When calcium zirconium tin oxide (Ca2ZrSnO6) (P4/mmm, no. 123) is calculated with MACE-MPA-0 (machine-learned potential), the cell volume (10 atoms) is 139.4 Å³.